Simulation summary

DFT-HSE06 predicts that AlInP$_2$ (No. 115) (remark: doubtful: it includes the strain energy of another functional's geometry) has a formation energy referenced to the F-43m phases of InP and AlP of 14.86 meV/atom.